Simulation summary

Task: estimate the PBEsol result for the trigonal Nb4V3Mn11(11-22) surface in P-3m1.
Answer: surface energy γ 3.22 J m⁻²

Task: estimate the r²SCAN+rVV10 result for the monoclinic Cs3AlBi2(111) surface in P2_1/c.
Answer: surface energy γ 0.27 J m⁻²